Computed values

Calculations on GaAuAg (P-6m2) with r2SCAN yield a conventional cell volume of 51.60 Å³ and a number of formula units Z of 1.

Calculations on GaBiTe₃ (Cmc2₁) with optB88-vdW yield a cell volume of 734.8 Å³ and a number of atoms in the cell of 20.

Calculations on MoTlOI₄ (C2) with r²SCAN+U+rVV10 yield a cell volume V (14 atoms) of 450.2 Å³ and a volume per atom of 32.16 Å³.

Calculations on cubic barium fluoride with r2SCAN yield a unit-cell volume of 237.7 Å³, a number of formula units Z of 4 and a volume per atom of 19.81 Å³.